{"compound": "Cu2InGaO4", "space_group": "P-3m1", "method": "DFT-PBEsol", "volume of the conventional unit cell [Å³]": 98.03, "number of formula units Z": 1, "volume per atom [Å³]": 12.25}
{"compound": "Ru2CoPtAl4", "space_group": "Cmmm", "method": "DFT-r2SCAN", "volume of the conventional unit cell (16 atoms) [Å³]": 209.4}
{"compound": "CdS", "space_group": "Pm-3n", "method": "r²SCAN+rVV10", "volume of the conventional unit cell [Å³]": 373.3, "number of formula units Z": 6}
{"compound": "SrNiN", "space_group": "Cmcm", "method": "DFT-r2SCAN", "volume of the conventional unit cell [Å³]": 221.0, "number of formula units Z": 4}
{"compound": "ScGeS", "space_group": "P4/nmm", "method": "AM05+U", "volume of the conventional unit cell [Å³]": 105.9, "number of formula units Z": 2}
{"compound": "ordered Cd0.5Zn0.375Hg0.125Se0.5Te0.5", "space_group": "Cm", "method": "MACE-MPA-0+D3(BJ) (machine-learned potential)", "volume of the conventional unit cell [Å³]": 947.3, "number of atoms in the cell": 32, "volume per atom [Å³]": 29.60}
{"compound": "MgS", "space_group": "F-43m", "method": "PET-OMat-S (machine-learned potential)", "volume of the conventional unit cell (8 atoms) [Å³]": 184.8}
{"compound": "As2O2Se", "space_group": "I4/mmm", "method": "DFT-PBEsol", "volume of the conventional unit cell [Å³]": 139.4, "number of atoms in the cell": 10}
{"compound": "MgZn3O4", "space_group": "Pc", "method": "DFT-r2SCAN", "volume of the conventional unit cell [Å³]": 189.6, "number of formula units Z": 2}
{"compound": "hcp Ag", "space_group": "P6_3/mmc", "method": "DFT-PBEsol", "volume of the conventional unit cell (2 atoms) [Å³]": 33.44, "volume per atom [Å³]": 16.72}
{"compound": "Tb3Os", "space_group": "Pnma", "method": "DFT-r2SCAN", "volume of the conventional unit cell (Z = 4) [Å³]": 426.6, "volume per atom [Å³]": 26.66}
{"compound": "MnAl2Si", "space_group": "P2_1/c", "method": "DFT-r2SCAN", "volume of the conventional unit cell (16 atoms) [Å³]": 237.0, "volume per atom [Å³]": 14.81}
{"compound": "C6H12Se2", "space_group": "P-1", "method": "HSE06+D3", "volume of the conventional unit cell (40 atoms) [Å³]": 430.6}
{"compound": "MgCoO2", "space_group": "Cm", "method": "DFT-PBE", "remark": "not the ground state", "volume of the conventional unit cell (32 atoms) [Å³]": 385.8, "volume per atom [Å³]": 12.06}
{"compound": "Na4Pm3PuS8", "space_group": "R-3m", "method": "DFT-r2SCAN", "volume of the conventional unit cell (hexagonal axes, 48 atoms) [Å³]": 1153, "volume per atom [Å³]": 24.02}
{"compound": "Mg5Zr3", "space_group": "I4/mmm", "method": "DFT-HSE06", "volume of the conventional unit cell (16 atoms) [Å³]": 353.6}
{"compound": "Cu2VAlO4", "space_group": "P-3m1", "method": "CHGNet 0.3.0 (machine-learned potential)", "volume of the conventional unit cell [Å³]": 87.45, "number of formula units Z": 1, "volume per atom [Å³]": 10.93}
{"compound": "Mg4SnSi", "space_group": "R-3m", "method": "DFT-r2SCAN", "volume of the conventional unit cell (hexagonal axes) [Å³]": 422.1, "number of formula units Z": 3, "volume per atom [Å³]": 23.45}
{"compound": "MgInF5", "space_group": "P-1", "method": "DFT-r2SCAN", "volume of the conventional unit cell [Å³]": 193.8, "number of formula units Z": 2}
{"compound": "CoNiCu6", "space_group": "Cmmm", "method": "PET-OMat-S (machine-learned potential)", "volume of the conventional unit cell [Å³]": 185.2, "number of atoms in the cell": 16}
{"compound": "Sn6Se5Te", "space_group": "P-3m1", "method": "DFT-r2SCAN", "volume of the conventional unit cell (Z = 1) [Å³]": 336.4, "volume per atom [Å³]": 28.04}
{"compound": "GaAl3N4", "space_group": "P-4m2", "method": "PET-OMAD-S (machine-learned potential)", "volume of the conventional unit cell [Å³]": 85.71, "number of formula units Z": 1, "volume per atom [Å³]": 10.71}
{"compound": "Sr2ZrNbO6", "space_group": "Fm-3m", "method": "MACE-MPA-0 (machine-learned potential)", "volume of the conventional unit cell (40 atoms) [Å³]": 566.0, "volume per atom [Å³]": 14.15}
{"compound": "Ag2FeIO6", "space_group": "R-3", "method": "r²SCAN+rVV10", "volume of the conventional unit cell (hexagonal axes, 30 atoms) [Å³]": 341.4}